{"formula": "Cr3Si on Si(110), with segregated Ga", "xc": "r2SCAN", "areal energy density of the interface [J/m²]": 1.63}
{"formula": "WSi2 on top of Si(110), with Sc segregated at the interface", "xc": "r2SCAN", "areal energy density of the interface [J/m²]": 1.06}
{"formula": "Y2Au on Si(001)", "xc": "r2SCAN", "areal energy density of the interface [J/m²]": -0.12}
{"formula": "Dy on top of AlAs(001)", "xc": "r2SCAN", "areal energy density of the interface [J/m²]": -2.01}
{"formula": "Ru2Si on top of Si(111), with Mo segregated at the interface", "xc": "r2SCAN", "areal energy density of the interface [J/m²]": 0.19}
{"formula": "Zr2Ag on top of ZnO(10-10)", "xc": "r2SCAN", "areal energy density of the interface [J/m²]": -3.42}
{"formula": "Tm on top of SiGe(110)", "xc": "r2SCAN", "areal energy density of the interface [J/m²]": -2.84}
{"formula": "V3Si on top of AlSb(001)", "xc": "r2SCAN", "areal energy density of the interface [J/m²]": 1.53}